Calculated properties

Within PBE0, Mg on Zr's site next to Sr on Zr's site in monoclinic ZrO2 (space group P21/c) (remark: the host may rearrange around Mg_Zr–Sr_Zr(0); the host may rearrange around Sr_Zr(0)) is found to have a binding energy of the complex for Mg_{Zr}[0] + Sr_{Zr}[0] → (Mg_{Zr}-Sr_{Zr})[0] (positive = bound) of 0.92 eV.
Within HSE06, the Ta_{Hf}–Sr_{Hf} complex in ferroelectric orthorhombic HfO₂ (remark: the host may rearrange around Sr_Hf–Ta_Hf(+2); the host may rearrange around Sr_Hf(+2)) is found to have a binding energy of the complex for Fermi level at the host's own trapped hole's level (positive = bound) of -0.13 eV.
Within HSE06, the P_{Si}–B_{C} complex in 3C-SiC (space group F4̄3m) is found to have a binding energy of the complex for p-type limit, E_F = E_v (positive = bound) of 0.56 eV, a binding energy of the complex for E_F = E_v + E_g/2 (positive = bound) of 1.21 eV, a binding energy of the complex for n-type limit, E_F = E_c (positive = bound) of 1.21 eV and a binding energy of the complex for neutral pair from neutral constituents (positive = bound) of 2.77 eV.
Within HSE06, the Hᵢ–S_{C} complex in diamond (C) is found to have a binding energy of the complex for S_{C}[+] + Hᵢ[0] → (S_{C}-Hᵢ)[+] (positive = bound) of 3.11 eV, a binding energy of the complex for S_{C}[0] + Hᵢ[0] → (S_{C}-Hᵢ)[0] (positive = bound) of 2.84 eV and a binding energy of the complex for S_{C}[0] + Hᵢ[−] → (S_{C}-Hᵢ)[−] (positive = bound) of 1.53 eV.
The Ca_{Al}–Ca_{Al} complex in wurtzite AlN (space group P6₃mc) was studied in HSE06, where its binding energy of the complex for p-type limit, E_F = E_v (positive = bound) equals -0.11 eV, its binding energy of the complex for E_F = E_v + E_g/2 (positive = bound) equals -0.64 eV, its binding energy of the complex for n-type limit, E_F = E_c (positive = bound) equals -0.64 eV and its binding energy of the complex for neutral pair from neutral constituents (positive = bound) equals 0.17 eV.
The Si_{Y}–Ge_{Y} complex in C-type Y₂O₃ was studied in HSE06 (remark: some electrons of Ge_Y(-3) may be the host's own; some electrons of Si_Y(-2) may be the host's own), where its binding energy of the complex for n-type limit, E_F = E_c (positive = bound) equals -0.38 eV.
The Be_{Ga}–Be_{Ga} complex in CuAu-type InGaAs₂ (ordered alloy phase) was studied in HSE06 (remark: Be_Ga–Be_Ga(-2) can rearrange into a lower defect), where its binding energy of the complex for p-type limit, E_F = E_v (positive = bound) equals -0.30 eV, its binding energy of the complex for E_F = E_v + E_g/2 (positive = bound) equals -0.30 eV, its binding energy of the complex for n-type limit, E_F = E_c (positive = bound) equals -0.30 eV and its binding energy of the complex for neutral pair from neutral constituents (positive = bound) equals -0.30 eV.
Within HSE06, the Zn_{Ga}–Li_{Ga} complex in wurtzite GaN (space group P6₃mc) (remark: the host may rearrange around Li_Ga–Zn_Ga(0)) is found to have a binding energy of the complex for Li_{Ga}[0] + Zn_{Ga}[0] → (Li_{Ga}-Zn_{Ga})[0] (positive = bound) of 0.96 eV.
The v_{Si}–P_{Ge} complex in zincblende SiGe (space group F4̄3m) (ordered alloy phase) was studied in HSE06, where its binding energy of the complex for p-type limit, E_F = E_v (positive = bound) equals 0.60 eV, its binding energy of the complex for E_F = E_v + E_g/2 (positive = bound) equals 1.08 eV, its binding energy of the complex for n-type limit, E_F = E_c (positive = bound) equals 1.59 eV and its binding energy of the complex for neutral pair from neutral constituents (positive = bound) equals 1.72 eV.
Within HSE06, the P_{Si}–P_{Si} complex in sinoite (Si₂N₂O) is found to have a binding energy of the complex for p-type limit, E_F = E_v (positive = bound) of -0.86 eV, a binding energy of the complex for E_F = E_v + E_g/2 (positive = bound) of -0.86 eV and a binding energy of the complex for neutral pair from neutral constituents (positive = bound) of 3.31 eV.
The v_{Hf}–Ta_{Hf} complex in hafnium zirconium oxide (HfZrO₄) (space group Pc) (ordered alloy phase) was studied in r2SCAN (remark: v_Hf can rearrange into a lower defect), where its binding energy of the complex for Ta_{Hf}[+] + v_{Hf}[2−] → (Ta_{Hf}-v_{Hf})[−] (positive = bound) equals 0.55 eV and its binding energy of the complex for Ta_{Hf}[+] + v_{Hf}[4−] → (Ta_{Hf}-v_{Hf})[3−] (positive = bound) equals 0.82 eV.
The C_{N}–C_{N} complex in beta-Si₃N₄ was studied in HSE06, where its binding energy of the complex for p-type limit, E_F = E_v (positive = bound) equals -0.09 eV, its binding energy of the complex for E_F = E_v + E_g/2 (positive = bound) equals 0.50 eV, its binding energy of the complex for n-type limit, E_F = E_c (positive = bound) equals -0.52 eV and its binding energy of the complex for neutral pair from neutral constituents (positive = bound) equals 2.16 eV.
Within HSE06, the Oᵢ–Oᵢ complex in bixbyite In₂O₃ (space group Ia3̄) is found to have a binding energy of the complex for Fermi level at the host's own trapped hole's level (positive = bound) of -1.14 eV, a binding energy of the complex for E_F = E_v + E_g/2 (positive = bound) of 0.20 eV, a binding energy of the complex for n-type limit, E_F = E_c (positive = bound) of 0.06 eV and a binding energy of the complex for neutral pair from neutral constituents (positive = bound) of 0.20 eV.
Within HSE06, the v_{Te}–In_{Cd} complex in zincblende CdTe (space group F4̄3m) is found to have a binding energy of the complex for p-type limit, E_F = E_v (positive = bound) of -0.92 eV, a binding energy of the complex for E_F = E_v + E_g/2 (positive = bound) of -0.13 eV, a binding energy of the complex for n-type limit, E_F = E_c (positive = bound) of 0.73 eV and a binding energy of the complex for neutral pair from neutral constituents (positive = bound) of 0.62 eV.
Within HSE06, the Fᵢ–Ga_{Si} complex in diamond cubic Si (space group Fd3̄m) is found to have a binding energy of the complex for Ga_{Si}[−] + Fᵢ[+] → (Ga_{Si}-Fᵢ)[0] (positive = bound) of 0.85 eV.
The Mg_{Zn}–Al_{Zn} complex in indium gallium zinc oxide (InGaZnO₄) (space group P2/m) (ordered alloy phase) was studied in HSE06, where its binding energy of the complex for Al_{Zn}[+] + Mg_{Zn}[0] → (Al_{Zn}-Mg_{Zn})[+] (positive = bound) equals 0.01 eV.